DFT results

Crystal	Space group	Method	Result
rhombohedral Cl6RaSn	R-3, #148	PET-MAD-S 1.6 (machine-learned potential)	cell volume (hexagonal axes, 24 atoms) 664.4 Å³; volume per atom 27.68 Å³
rhombohedral Li2PPb2Sb	R3m, #160	SevenNet-0 (machine-learned potential)	cell volume (hexagonal axes) 498.6 Å³; number of formula units Z 3
orthorhombic Ge2O6Zr	Pbcn, #60	DFT-r2SCAN	cell volume 358.9 Å³; number of formula units Z 4
tetragonal Ni2Ta	I4/mmm, #139	rev-vdW-DF2	cell volume (6 atoms) 78.11 Å³
AgHF2	P-6m2	DFT-r2SCAN	cell volume 52.28 Å³; number of formula units Z 1
tetragonal Mo2N	I41/amd, #141	DFT-r2SCAN	cell volume (Z = 4) 144.1 Å³
monoclinic HoI3O9	P21/c, #14	r2SCAN+D4	cell volume (52 atoms) 887.1 Å³
hcp Gd	P63/mmc, #194	vdW-DF2	cell volume (2 atoms) 69.86 Å³; volume per atom 34.93 Å³